formula  symmetry  functional  result
Sc3CAs  Cmcm  r²SCAN  minimum Sc–C interatomic distance 2.27 Å; minimum Sc–As interatomic distance 2.75 Å
CoPd₂Ag  R3m  r²SCAN  minimum Co–Pd interatomic distance 2.61 Å; closest Ag–Ag contact distance 2.75 Å
KAuPSe2S  C2/m  r²SCAN+rVV10  minimum P–S interatomic distance 1.98 Å; minimum P–Se interatomic distance 2.23 Å; minimum Au–Se interatomic distance 2.41 Å; minimum K–S interatomic distance 3.27 Å
BaVAsO6  P312  r²SCAN  minimum As–O interatomic distance 1.84 Å; minimum V–O interatomic distance 1.87 Å; minimum Ba–O interatomic distance 2.69 Å
AuAsOSe  P2₁  r²SCAN  minimum As–O interatomic distance 1.79 Å; minimum Au–Se interatomic distance 2.41 Å
SrMgAsH  P4/nmm  r²SCAN  minimum Sr–H interatomic distance 2.50 Å; minimum Mg–As interatomic distance 2.66 Å
La₃PtGe₂  Pnma  r²SCAN  minimum Pt–Ge interatomic distance 2.69 Å; minimum La–Pt interatomic distance 3.03 Å
InTiSnI₆  C2  r²SCAN+U+rVV10  minimum Ti–I interatomic distance 2.83 Å; minimum Sn–I interatomic distance 3.12 Å; minimum In–I interatomic distance 3.36 Å
TbPtSn  P-62m  r²SCAN  minimum Pt–Sn interatomic distance 2.79 Å; minimum Tb–Pt interatomic distance 3.03 Å
TlAg₂InCl₆  R3  r²SCAN+rVV10  minimum In–Cl interatomic distance 2.53 Å; minimum Ag–Cl interatomic distance 2.68 Å; minimum Tl–Cl interatomic distance 3.05 Å
C₁₀H₁₈Cl₄CoN₂O₂  P-1  r²SCAN+rVV10  minimum H–O interatomic distance 0.97 Å; minimum N–H interatomic distance 1.03 Å; minimum H–C interatomic distance 1.08 Å; minimum C–O interatomic distance 1.35 Å; closest C–C contact distance 1.39 Å; minimum H–Cl interatomic distance 2.13 Å
PdCuAl₂  P4/mmm  r²SCAN  minimum Cu–Al interatomic distance 2.60 Å; minimum Pd–Al interatomic distance 2.60 Å
Re2O3(PO4)2  Pnma  r²SCAN  minimum P–O interatomic distance 1.52 Å; minimum Re–O interatomic distance 1.67 Å
CuNi₄InSe₈  F-43m  r²SCAN  minimum Cu–Se interatomic distance 2.44 Å; minimum Ni–Se interatomic distance 2.46 Å; minimum In–Se interatomic distance 2.55 Å
La₃NBr₆  Pbca  r²SCAN+rVV10  minimum La–N interatomic distance 2.29 Å; minimum La–Br interatomic distance 2.98 Å
MgAg4Zn2  I4/mmm  r²SCAN  closest Zn–Zn contact distance 2.64 Å; closest Ag–Ag contact distance 2.76 Å; minimum Mg–Ag interatomic distance 2.83 Å